Computed values

Crystal; Space group; Functional; Result
CoSc3C4; Immm, #71; r²SCAN; "min. optical phonon freq. 222 cm^-1; highest Γ-point phonon frequency without LO–TO splitting 1078 cm^-1; root mean square phonon frequency ω_rms 479 cm^-1"
zinc blende copper(I) bromide; -; r2SCAN+rVV10; "min. optical phonon freq. 141 cm^-1; highest zone-centre vibrational frequency including the LO shift 165 cm^-1; vibrational frequency of copper moving in phase with its own copies 111 cm^-1"
TlLiTe; F-43m, #216; r2SCAN+rVV10; "min. optical phonon freq. 59 cm^-1; highest zone-centre vibrational frequency including the LO shift 257 cm^-1"
PdAs2; C2/c; r2SCAN+rVV10; "min. optical phonon freq. 81 cm^-1; highest zone-centre vibrational frequency including the LO shift 270 cm^-1"
potassium tetrafluoroaluminate; Cmcm, #63; r2SCAN+rVV10; "min. optical phonon freq. 85 cm^-1; highest zone-centre vibrational frequency including the LO shift 794 cm^-1; total hyperbolic bandwidth 371 cm^-1"